First-principles data

KGdSiS4 (P21) by r²SCAN (remark: the magnetic order is undecided) -> total magnetic moment 0.00 μB/formula unit